Task: estimate the r2SCAN result for Ti4Be5Si3 (Pm) (spin-orbit: if heavy).
Answer: electrical resistivity of a square nanowire 8 nm wide at 300 K (r2SCAN, with any SOC correction) 23.7 μΩ-cm

Q: What does r2SCAN give for Y2GaAl5 (Cmcm) (spin-orbit: if heavy)?
A: The electrical resistivity of a square nanowire 8 nm wide at 300 K (r2SCAN, with any SOC correction) is 31.4 μΩ-cm.

Q: What does r2SCAN give for LiCo3Ni4Si14 (Immm) (spin-orbit: if heavy)?
A: The electrical resistivity of a square nanowire 8 nm wide at 300 K (r2SCAN, with any SOC correction) is 28.3 μΩ-cm.

Task: estimate the r2SCAN result for Mg2Al2B6O (R-3m) (spin-orbit: if heavy).
Answer: electrical resistivity of a square nanowire 8 nm wide at 300 K (r2SCAN, with any SOC correction) 8.2 μΩ-cm